Crystal	Space group	Theory	Mean Bader charge (Ca) [e]	Mean Bader charge (W) [e]	Mean Bader charge (N) [e]
Ca3WN4	Pmn21	r2SCAN	1.48	2.39	-1.71